Computed values

[r²SCAN+rVV10] Rb2Cu2PuTe4 (rubidium copper plutonium telluride) (#12): Cu local moment = -0.05 Bohr magnetons, Pu local moment = 4.71 Bohr magnetons
[r²SCAN] Pa4AmO10 (protactinium americium oxide) (#166): Am local moment = 5.66 Bohr magnetons
[r²SCAN] LiNpS2 (I41/amd): Np local moment = 3.63 Bohr magnetons, S local moment = -0.03 Bohr magnetons
[r²SCAN] RbSrRu2O8 (rubidium strontium ruthenium oxide) (#12): Ru local moment = 0.58 Bohr magnetons
[r²SCAN] intermetallic Ni4RhPt7 (#2): Rh local moment = 0.68 Bohr magnetons
[r²SCAN] Li2UV2Se6 (lithium uranium vanadium selenide) (#12): U local moment = 1.77 Bohr magnetons, V local moment = 2.03 Bohr magnetons
[r²SCAN+U+rVV10] Cs2MnI5 (cesium manganese iodide) (#123): Mn local moment = 4.39 Bohr magnetons
[r²SCAN] intermetallic Sr2LaIn (#99): La local moment = 0.37 Bohr magnetons, In local moment = -0.10 Bohr magnetons
[r²SCAN] FrNa4Hg3F12 (francium sodium mercury fluoride) (#204): Hg local moment = 0.11 Bohr magnetons, F local moment = 0.06 Bohr magnetons
[r²SCAN] Na3CrV2Se6 (C2/m): Cr local moment = 2.99 Bohr magnetons, V local moment = 1.89 Bohr magnetons
[r²SCAN+U] BaMoF7 (barium molybdenum fluoride) (#11): Mo local moment = 0.55 Bohr magnetons
[r²SCAN] AlCr2S4 (Fd-3m): Al local moment = 0.03 Bohr magnetons, Cr local moment = 3.08 Bohr magnetons, S local moment = -0.05 Bohr magnetons
[r²SCAN] Cm2RuH6 (Fm-3m): Cm magnetic moment = 6.68 Bohr magnetons, Ru local moment = 0.09 Bohr magnetons
[r²SCAN] intermetallic TiV2Cr (#123): Ti local moment = 0.15 Bohr magnetons, V local moment = 1.36 Bohr magnetons, Cr local moment = -1.71 Bohr magnetons
[r²SCAN] intermetallic TiIr3Ga2 (#65): Ti local moment = 0.08 Bohr magnetons
[r²SCAN] Cs2U3PuO12 (R-3m): Pu local moment = 3.52 Bohr magnetons
[r²SCAN+rVV10] HgMnSe2 (mercury manganese selenide) (#166): Hg local moment = -0.05 Bohr magnetons, Mn local moment = 3.27 Bohr magnetons, Se local moment = -0.14 Bohr magnetons
[r²SCAN+rVV10] Nb4MoSe9S (#160): S local moment = 0.03 Bohr magnetons
[r²SCAN+rVV10] EuIF (#129): Eu local moment = 6.77 Bohr magnetons
[r²SCAN+U] CeY2NpO8 (cerium yttrium neptunium oxide) (#47): Np local moment = 1.14 Bohr magnetons
[r²SCAN] Y5PtCu2 (I4/mcm): Pt local moment = 0.05 Bohr magnetons
[r²SCAN] intermetallic Ti2RuAl3 (#194): Ti local moment = 0.29 Bohr magnetons, Ru local moment = -0.03 Bohr magnetons
[r²SCAN+rVV10] Rb2MnU2Se6 (rubidium manganese uranium selenide) (#12): Mn local moment = 4.45 Bohr magnetons, U local moment = 2.07 Bohr magnetons
[r²SCAN] EuBe2P2 (europium beryllium phosphide) (#164): Eu local moment = 6.75 Bohr magnetons